Calculated properties

Ba3In2MoO9 (Immm) by DFT (r2SCAN) -> m_h* along a 0.44 m0, c-axis hole mass m_h,c 16 m0, hole mass along the b-axis 42 m0
Ta2FePtSn2 (I-42d) by DFT (r2SCAN) -> splitting of the top two valence bands 0.00 eV
In2Ga2Sn (C2/m) by DFT (r2SCAN) -> energy width ΔE of the hyperbolic window 0.00 eV, absorptive part ε_2 of the interband dielectric function averaged from 800 to 2500 nm 77
Pd3PtB (Imma) by DFT (r2SCAN) -> bare Drude plasma energy 5.11 eV, lowest unscreened intraband plasma energy over electric-field directions 4.97 eV, lowest plasmon frequency 23.26 eV, −Re(ε)/Im(ε) at a wavelength of 633 nm 0.50, solar absorptance α_s (opaque) 35 %, light transmittance τ_v of a 10 nm layer 28 %
Ti6Ni17Ge4Si3 (Fmm2) by DFT (r2SCAN) -> E_form -0.58 eV atom⁻¹
K4Pa3UO12 (Im-3m) by DFT (r2SCAN) -> E_form -3.33 eV atom⁻¹
La2Au4AgGa3 (C222), Sn_Ga (4-fold site), on 1 of 9 sublattice sites by DFT-PBEsol -> average DOS within approximately ±0.4 eV of the Fermi level 0.570 states/eV per atom
NbNiP8 (P-31c) by DFT (r2SCAN) -> G 97.9 GPa, Young's modulus of elasticity 233 GPa, Poisson ratio 0.19, theoretical density 4.33 g cm⁻³, bulk modulus 126 GPa, universal elastic anisotropy index 0.13
LuCuO2 (R-3m), (01-15) surface, top layer a half layer of LuO2, then Cu by DFT (r2SCAN) -> energy of occupied surface states above the valence band maximum 0.56 eV, energy of the lowest unoccupied surface state below the CBM 0.97 eV, directionally averaged tensile surface stress 1.0 N/m
Li2SnSe3 (Cc), conduction electrons by r²SCAN+SOC -> (S²σ/τ)_max at room temperature subject to abs(S) ≥ 100 μV/K 2.6 ×10¹⁰ W/(m K² s), (S²σ/τ)_max at T = 600 K subject to abs(S) ≥ 100 μV/K 16 ×10¹⁰ W/(m K² s)
Ba5Sb2OSe (P4/mmm) by DFT-PBEsol -> E_form -1.63 eV atom⁻¹
YAgAu2Ga2 (P-3m1) by DFT (r2SCAN) -> imaginary part of the interband dielectric function at 0.5 eV 90, imaginary part of the interband dielectric function at 0.75 eV 40, imaginary part of the interband dielectric function at 1 eV 31, imaginary part of the interband dielectric function at 1.25 eV 24, imaginary part of the interband dielectric function at 1.5 eV 18, imaginary part of the interband dielectric function at 2 eV 11
CaMgZn4Al4Ge4 (P3m1) by DFT (r2SCAN) -> E_form -0.20 eV atom⁻¹
TaNbCN (P63mc) by MACE-MPA-0 (machine-learned potential) -> lowest optical-branch frequency at the BZ center (negative for an imaginary mode) 65.59 cm^-1
C10H14MgN4O8 (P-1) by r²SCAN+rVV10 -> nearest-neighbour O–H distance 0.97 Å, nearest-neighbour C–H distance 1.08 Å, nearest-neighbour C–O distance 1.25 Å, shortest N–N distance 1.32 Å, nearest-neighbour C–N distance 1.33 Å, nearest-neighbour Mg–O distance 2.04 Å
KNaTiO3 (C2/c) by DFT (r2SCAN) -> m_e* (DOS) 5.8 m0, N_c at room temperature 3.5e+20 cm⁻³, energy difference between the first and second conduction bands 0.41 eV, hole effective mass 2.8 m0, density of states effective mass of holes 4.2 m0, VB effective density of states at room temperature 2.2e+20 cm⁻³